Calculated properties

crystal & space group & theory & result \\
\hline
MgNi2P2 & Fmmm & DFT-HSE06 & unit cell volume (Z = 4) 261.1 Å³ \\
β-YDS & C2/m & DFT (LDA) & unit cell volume 278.7 Å³; number of atoms in the cell 22 \\
tetragonal NaAuF$_4$ (sodium tetrafluoroaurate(III)) & P4/mmm & DFT (LDA) & unit cell volume (6 atoms) 108.0 Å³ \\
triclinic C$_{14}$H$_{18}$Br$_2$At$_2$N$_2$ & P$\bar{1}$ & r²SCAN+rVV10 & unit cell volume (38 atoms) 461.0 Å³; volume per atom 12.13 Å³ \\
monoclinic HfZr$_2$N$_3$ & P2$_1$/m & DFT-HSE06 & unit cell volume 141.3 Å³; number of atoms in the cell 12 \\
monoclinic ZrTe$_3$ (zirconium tritelluride) & P2$_1$/m & vdW-DF3-opt2 & unit cell volume 231.1 Å³; number of atoms in the cell 8 \\
monoclinic Pt$_4$Al$_3$Ge & Pm & PET-OMAD-S (machine-learned potential) & unit cell volume 125.5 Å³; number of atoms in the cell 8 \\
monoclinic C$_5$H$_4$N$_2$O$_2$ & P2$_1$/m & PET-OMat-S+D3(BJ) (machine-learned potential) & unit cell volume (Z = 2) 253.7 Å³; volume per atom 9.758 Å³ \\
rhombohedral Sr$_2$N (distrontium nitride) & R$\bar{3}$m & PET-MAD-S 1.6 (machine-learned potential) & unit cell volume (hexagonal axes) 263.4 Å³; number of atoms in the cell 9; volume per atom 29.27 Å³ \\
cubic NiRhAl$_2$ & Fm$\bar{3}$m & DFT-r2SCAN & unit cell volume (16 atoms) 201.8 Å³; volume per atom 12.61 Å³ \\
Sr4SnW2O12 & R-3 & DFT-r2SCAN & unit cell volume (hexagonal axes) 743.3 Å³; number of formula units Z 3 \\
Ni2ZrTe2 & I-42d & DFT-PBE & unit cell volume 435.2 Å³; number of atoms in the cell 20 \\
tetragonal NbOCl$_3$ (niobium(V) oxychloride) & P4$_2$/mnm & PET-OMAD-S+D3(BJ) (machine-learned potential) & unit cell volume 429.2 Å³; number of formula units Z 4; volume per atom 21.46 Å³ \\
MgSnTe2 & R-3m & DFT-r2SCAN & unit cell volume (hexagonal axes, Z = 6) 707.6 Å³; volume per atom 29.48 Å³ \\
monoclinic LiBi$_3$S$_5$ & C2/m & r²SCAN+rVV10 & unit cell volume (Z = 4) 859.7 Å³ \\
orthorhombic CsNaZrTe$_3$ & Cmcm & r²SCAN+rVV10 & unit cell volume (Z = 4) 960.0 Å³ \\